DFT results

CaLaAsTe (space group P4/mmm, tetragonal) by PBEsol -> cell volume per atom 29.9 Å^3/atom
CoIn (space group P6/mmm, hexagonal) by HSE06 -> calculated energy gap 0.00 eV
rock-salt scandium antimonide by HSE06 -> calculated energy gap 0.00 eV
Hf8MnCo2Ni (space group C222, orthorhombic) by PBE -> cell volume per atom 18.1 Å^3/atom
Zr2GaN (space group P63/mmc) by r2SCAN -> cell volume per atom 16.1 Å^3/atom
N-wollastonite (YSiO2N) (space group C2/c, monoclinic), Zr_Y center, 4e (0, 0.01, 0.25), under optimal growth conditions for forming this defect by r2SCAN with HSE06 band edges (remark: By its imaginary polar vibration the perfect crystal would distort at 0 K, and these numbers are for the undistorted form) -> formation energy at the VBM for charge state +1 -2.53 eV, formation energy at the VBM for charge state 0 2.20 eV, formation energy at the VBM for charge state -2 12.25 eV, formation energy at the VBM for charge state -3 17.10 eV
MoAl (space group Cm, monoclinic) by r2SCAN -> cell volume per atom 15.2 Å^3/atom
Li3ErY2Se6 (space group C2/m, monoclinic) by r2SCAN shifted to the HSE06 gap -> long-wavelength index of refraction 2.45, high-frequency dielectric constant 6.01, index of refraction at 589 nm 2.61, birefringence in the long-wavelength limit 0.100, birefringence at 589 nm 0.137, lowest photon energy with direct absorption coefficient α_dir ≥ 1 μm⁻¹ 3.58 eV
CoGa (space group R-3m, rhombohedral) by r2SCAN -> DOS within ~0.4 eV of E_F 0.589 states/eV per atom, Hill-averaged shear modulus G_H 87.79 GPa, Hill-averaged Young's modulus 230.0 GPa, stiffness matrix element C11 344.6 GPa, stiffness matrix element C12 144.0 GPa, stiffness matrix element C13 117.2 GPa
ZnAlON (space group Pmc2_1, orthorhombic) by r2SCAN -> √⟨u²⟩ per Cartesian component for Zn at 298 K 0.076 Å, √⟨u²⟩ per Cartesian component for Al at 298 K 0.062 Å, √⟨u²⟩ per Cartesian component for O at 298 K 0.069 Å, √⟨u²⟩ per Cartesian component for N at 298 K 0.068 Å
1L-MoSSe (Se side down) in contact with Sb(01-12) by r2SCAN+rVV10 -> rigid work of separation 0.354 J m-2, interfacial spacing 3.59 Å, contact work function 4.30 eV, change in vacuum level upon adsorption of the 2D material 0.787 eV
LaPdAgSn2 (space group I-4m2, tetragonal) by r2SCAN -> perceptual lightness L* 74, CIELAB a* -1, color parameter b* 7, chroma in the CIE L*a*b* colour space 7
Y2Bi4S9 (space group P-3c1, trigonal) by r2SCAN+rVV10 -> per-atom electron population of the occupied Y(4d) states 1.7, per-atom electron population of the occupied Bi(6s) states 2.0, Bi 6s-band center vs. VBM (occupied states) -10.23 eV, per-atom electron population of the occupied Bi(6p) states 2.1, per-atom electron population of the occupied S(3p) states 4.7, S 3p-band center vs. VBM (occupied states) -2.49 eV
Li4HoTm3S8 (space group R-3m) by r2SCAN -> basal-plane hole effective mass 2.1 m0, m_h* along c 0.46 m0
SrBi2O6 (space group P-31m, trigonal) by r2SCAN -> strongest infrared line wavenumber 440 cm^-1, highest infrared intensity among the vibrational modes 3025 km/mol, IR intensity summed over all modes 5337 km/mol, max. polar LO freq. 583 cm^-1
Ti4Ta2Ga3C3 (space group C2/c, monoclinic) by r2SCAN -> single-crystal elastic constant C11 337 GPa, single-crystal elastic constant C12 73.0 GPa, single-crystal elastic constant C13 96.5 GPa, single-crystal elastic constant C22 335 GPa, single-crystal elastic constant C23 96.8 GPa, single-crystal elastic constant C33 294 GPa
Sr7Al4Si9 (space group Fmm2, orthorhombic) by r2SCAN -> cell volume per atom 25.2 Å^3/atom
Y2Mn3Se3Br6 (space group R3c) by HSE06 -> calculated energy gap 2.21 eV
Ti3W (space group Immm) by PBEsol -> cell volume per atom 16.2 Å^3/atom
tetracalcium trialuminate (space group I-43m, cubic) by r2SCAN -> magnetic moment per atom 0.00 μB/atom
Mg4TeSe3(11-20) surface (space group R3m, rhombohedral), terminated by Mg4TeSe3 over Mg4TeSe3, from the bulk band edges by HSE06 -> CBM depth below vacuum 3.39 eV
ScNaF4 (space group P4/mmm) by PBEsol -> frequency of the lowest Γ-point optical mode (negative values denote imaginary frequencies) 119.1 cm^-1, mean clamped-ion dielectric constant 2.483, static refractive index n(0) averaged over directions 1.576, birefringence (n_e − n_o) -0.108; vs experiment: ScNaF4 (hexagonal): refractive index 1.431 (at 589 nm, in the basal plane)
HfV2S2Se4 (space group P3m1) by rVV10 -> cell volume per atom 21.6 Å^3/atom
Al6Si5 (space group R-3c, rhombohedral), -1.6% equibiaxial strain in (0001) by PBEsol -> frequency of the lowest Γ-point optical mode (negative values denote imaginary frequencies) 54.88 cm^-1